First-principles data

When dilute-limit Ga incorporation in monoclinic ZrHf₅N₅ [C2/m, monoclinic] is calculated with r2SCAN meta-GGA, the enthalpy of dissolution per Ga atom is 2.73 eV, the Ga solution enthalpy at saturation is 3.80 eV and the Ga-induced volume change per dopant atom is 0.7 Å^3.